Simulation summary

HfCuNaS3 (space group Cmcm) was studied in r²SCAN shifted to the HSE06 gap, where its refractive index at 589 nm (along a) equals 2.96, its refractive index at 589 nm (along b) equals 2.73 and its refractive index at 589 nm (along c) equals 3.07.
Within r2SCAN meta-GGA, VScO4 (space group P2/c) (remark: doubtful: two programs disagree under PBEsol) is found to have a static permittivity of 63.